First-principles data

compound, functional, remark, vibrational contribution to the entropy at 300 K [k_B per atom], vibrational zero-point energy [meV/atom]
amorphous As50Se34Te16, r2SCAN+rVV10, a learned potential made the glass, 5.11, 25.1